First-principles data

Formula & Space group & Theory & net magnetization [Bohr magnetons per atom] \\
\hline
tetragonal Au2 Hf1 & #139 & B3LYP & 0.00 \\